DFT results

r²SCAN+U gives CaCuO2 in Cmcm an energy above the convex hull of 18 meV/atom and a ρ of 4.51 g/cm³.
r2SCAN predicts that F10In3Tl in Pmma (remark: has imaginary modes) has a frequency of the most unstable phonon mode of -22 cm^-1, a highest lattice vibrational frequency of 591 cm^-1 and an ωLO,max at Γ of 587 cm^-1.
r2SCAN predicts that Pd8SSe2 in C2/m has an enthalpy of formation of -0.1 eV/atom.
r2SCAN predicts that Mg2PdAu6 in C2/m has a modulus of the palladium nuclear quadrupole coupling e²Qq/h of 88.2 MHz and a highest ν_NQR(Pd) of 25.6 MHz.
r2SCAN gives InNbO4 in P2/c a thermal expansion coefficient along the a axis at 300 K of 5.3 10⁻⁶/K, an αb (300 K) of 3.7 10⁻⁶/K and a lattice thermal expansion coefficient (1/c)(dc/dT) at 300 K of 4.3 10⁻⁶/K.
HSE06 predicts that Na4BaSb2 in R-3m has a calculated band-gap energy of 1.4 eV.
r²SCAN+rVV10 gives CuGaMnTe4 in P4_122 a ⟨q_Bader⟩(Cu) of 0.22 e, a ⟨q_Bader⟩(Mn) of 0.89 e, a ⟨q_Bader⟩(Ga) of 0.74 e and a ⟨q_Bader⟩(Te) of -0.46 e.
HSE06 + SOC predicts that holes in Na3P3O6N3H3·H2O in C2 (remark: The holes are so heavy that they may hop rather than move in bands, which the calculation assumes) has a (PF/τ)_max (300 K) of 2.6 ×10¹⁰ W/(m K² s), a (PF/τ)_max (600 K) of 2.4 ×10¹⁰ W/(m K² s) and a (PF/τ)_max (900 K) of 2.6 ×10¹⁰ W/(m K² s).